DFT results

With r²SCAN, we obtain for neutral V_O in high-temperature WLa2O6 (Wyckoff position 2a at (0, 0.01, 0.54), O-rich limit) an unrelaxed defect formation energy of 5.86 eV and a total magnetic moment change ΔM of 0.0 μ_B.

With r²SCAN, we obtain for neutral V_Ba in CuErBaS3 (Cmcm, orthorhombic) (μ_Ba at the Ba-rich limit) an unrelaxed defect formation energy of 6.40 eV and a change in total magnetization ΔM (4f moments not counted) of 0.0 μ_B.

With r²SCAN, we obtain for neutral V_B in SnSc3B (Pm-3m, cubic) (μ_B at the B-rich limit) an unrelaxed defect formation energy of 1.48 eV and a total magnetic moment change ΔM of 0.0 μ_B.

With r2SCAN+rVV10, we obtain for a neutral Na vacancy in Na8SnSb4 (Fd-3m) (site 16c at 0 0 0, Na-rich) an unrelaxed defect formation energy of 1.75 eV.

With r²SCAN, we obtain for neutral V_O in Ta4BaO6 (P4/mmm, tetragonal) (1c position, (x, y, z) = (0.5, 0.5, 0), oxygen-rich environment) an unrelaxed defect formation energy of 5.96 eV and a total magnetic moment change ΔM of 0.0 μ_B.

Calculations on a neutral Hg vacancy in rock-salt HgSe (Fm-3m) (Hg-rich) with r²SCAN (remark: Another defect let the crystal relax to a form that is 8 meV per atom lower, so the crystal may be unstable, though in a metal so small a gain may come from the sampling of k-points) yield an unrelaxed defect formation energy of 1.51 eV.

Calculations on neutral V_Eu in NbEu3O6 (P21/c, monoclinic) (Wyckoff position 2a at (0, 0, 0), Eu-rich limit) with r²SCAN yield an unrelaxed defect formation energy of 6.06 eV and a total magnetic moment change ΔM of -9 μ_B.

With r²SCAN, we obtain for neutral V_Sb in RuZrSb (F-43m, cubic) (μ_Sb at the Sb-rich limit) an unrelaxed defect formation energy of 4.61 eV and a total magnetic moment change ΔM of 0.0 μ_B.

Calculations on neutral V_Si in Zn3Ni2Si (Fd-3m, cubic) (μ_Si at the Si-rich limit) with r²SCAN yield an unrelaxed defect formation energy of 2.01 eV and a total magnetic moment change ΔM of 0.0 μ_B.

Calculations on neutral V_Mn in MnMgGe (P4/nmm, tetragonal) (μ_Mn at the Mn-rich limit) with r²SCAN yield an unrelaxed defect formation energy of 1.49 eV and a total magnetic moment change ΔM of 3.7 μ_B.

Calculations on neutral V_Te in stannite CdCu2SiTe4 (I-42m, tetragonal) (μ_Te at the Te-rich limit) with r2SCAN+rVV10 yield an unrelaxed defect formation energy of 3.44 eV and a total magnetic moment change ΔM of 0.0 μ_B.

Calculations on a neutral Co vacancy in Co2B (I4/mcm) (Co-rich) with r²SCAN yield an unrelaxed defect formation energy of 1.99 eV and a total magnetic moment change ΔM of -2 μ_B.

Calculations on neutral V_In in InTi2N (P63/mmc, hexagonal) (μ_In at the In-rich limit) with r²SCAN yield an unrelaxed defect formation energy of 2.04 eV and a total magnetic moment change ΔM of 0.0 μ_B.

With r²SCAN, we obtain for a neutral Sb vacancy in Al8SbAs7 (F-43m) (Sb-rich) an unrelaxed defect formation energy of 4.15 eV and a total magnetic moment change ΔM of 1 μ_B.

With r²SCAN, we obtain for neutral V_Se in Mo6LaSe8 (R-3, rhombohedral) (6c position, (x, y, z) = (0, 0, 0.24), selenium-rich environment) an unrelaxed defect formation energy of 3.04 eV.

Calculations on neutral v_Ta in VTaO5 (Pnma, orthorhombic) (μ_Ta at the Ta-rich limit) with r²SCAN yield an unrelaxed defect formation energy of 21.13 eV and a total magnetic moment change ΔM of 1 μ_B.

With r2SCAN+rVV10, we obtain for neutral V_P in PdK4P2S8 (P-1, triclinic) (μ_P at the P-rich limit) (remark: ends as S on P's site beside a vacancy of S) an unrelaxed defect formation energy of 7.17 eV and a total magnetic moment change ΔM of 1 μ_B.

With r²SCAN, we obtain for neutral V_N in TaCrMg2N4 (P2/m, monoclinic) (2m site (0.25, 0, 0.73), in the N-rich limit) an unrelaxed defect formation energy of 3.28 eV.

With r2SCAN+rVV10, we obtain for a neutral As vacancy in CdInAsS (R3m) (As-rich) an unrelaxed defect formation energy of 2.85 eV.

Calculations on neutral V_Ir in high-temperature Ir2LaSi2 (2c position, (x, y, z) = (0.25, 0.25, 0.63), iridium-rich environment) with r²SCAN yield an unrelaxed defect formation energy of 2.78 eV and a total magnetic moment change ΔM of 0.0 μ_B.

With r²SCAN, we obtain for neutral V_O in Cu2CaO3 (Pmmn, orthorhombic) (Wyckoff position 4e at (0.25, 0.08, 0.59), O-rich limit) an unrelaxed defect formation energy of 3.23 eV and a total magnetic moment change ΔM of 0.0 μ_B.

With r²SCAN, we obtain for a neutral Ag vacancy in BaAgSeF (P4/nmm) (Ag-rich) an unrelaxed defect formation energy of 1.02 eV.

With r²SCAN, we obtain for neutral V_Nb in Au2Nb (P6/mmm, hexagonal) (μ_Nb at the Nb-rich limit) an unrelaxed defect formation energy of 1.93 eV and a total magnetic moment change ΔM of 0.0 μ_B.

With r2SCAN+rVV10, we obtain for neutral V_Ba in Ba3N (P63/mcm, hexagonal) (μ_Ba at the Ba-rich limit) an unrelaxed defect formation energy of 2.01 eV.

Calculations on neutral V_Y in YB2C (Pbam, orthorhombic) (μ_Y at the Y-rich limit) with r²SCAN yield an unrelaxed defect formation energy of 4.40 eV.

With r²SCAN, we obtain for neutral V_Ti in Ti7ZrBa8O24 (I4mm, tetragonal) (Wyckoff position 4b (0, 0.5, 0.38), in the Ti-rich limit) an unrelaxed defect formation energy of 17.01 eV and a total magnetic moment change ΔM of 2 μ_B.

Calculations on neutral V_F in In2Ba7Se6F8 (C2/m, monoclinic) (4i site at (0.38, 0, 0.84), F-rich conditions) with r²SCAN yield an unrelaxed defect formation energy of 5.75 eV.

With r²SCAN, we obtain for neutral V_Hf in InHf2C MAX phase (μ_Hf at the Hf-rich limit) an unrelaxed defect formation energy of 5.62 eV.

Calculations on neutral V_O in BaSb2O4 (C2/m, monoclinic) (4i site at (0.4, 0, 0.29), O-rich conditions) with r2SCAN+rVV10 yield an unrelaxed defect formation energy of 4.39 eV and a total magnetic moment change ΔM of 0.0 μ_B.

With r²SCAN, we obtain for neutral V_Mo in MoZrGe (Pnma, orthorhombic) (μ_Mo at the Mo-rich limit) an unrelaxed defect formation energy of 1.93 eV and a total magnetic moment change ΔM of 0.0 μ_B.

Calculations on neutral V_Sr in AlSr3Sb3 (Cmce, orthorhombic) (8f site at (0, 0.19, 0.15), Sr-rich conditions) with r2SCAN+rVV10 yield an unrelaxed defect formation energy of 4.58 eV and a total magnetic moment change ΔM of 0.0 μ_B.

With r²SCAN, we obtain for neutral V_Mn in MnY4OSe6 (P63mc, hexagonal) (μ_Mn at the Mn-rich limit) an unrelaxed defect formation energy of 2.79 eV and a total magnetic moment change ΔM of 3 μ_B.